Calculated properties

Compound & Symmetry & Functional & Result \\
\hline
BaCaAu2As2 & P-3m1 & r2SCAN & unit-cell volume (6 atoms) 148.7 Å³ \\
orthorhombic Al$_2$SSe$_2$ & Imm2, orthorhombic & r2SCAN & unit-cell volume (10 atoms) 243.7 Å³ \\
rhombohedral tantalum molybdenum carbide Ta$_3$MoC$_4$ & R$\bar{3}$m, rhombohedral & HSE06 & unit-cell volume (hexagonal axes) 259.0 Å³; number of atoms in the cell 24; volume per atom 10.79 Å³ \\
tetragonal lithium cobalt molybdenum nitride LiCo$_2$MoN$_4$ & I$\bar{4}$2m, tetragonal & r2SCAN & unit-cell volume (Z = 2) 178.4 Å³; volume per atom 11.15 Å³ \\
rhombohedral iron(III) fluoride & R$\bar{3}$c, rhombohedral & r²SCAN+U & unit-cell volume (hexagonal axes, 24 atoms) 307.7 Å³ \\
tetragonal CaIr$_2$SiGe & P4/nmm, tetragonal & r2SCAN & unit-cell volume (Z = 2) 172.6 Å³ \\
InGa2AlAs4 & I-42m & PBEsol & unit-cell volume 384.3 Å³; number of formula units Z 2 \\
CaC2-type lutetium dicarbide & I4/mmm, tetragonal & vdW-DF3-opt2 & unit-cell volume 75.42 Å³; number of atoms in the cell 6 \\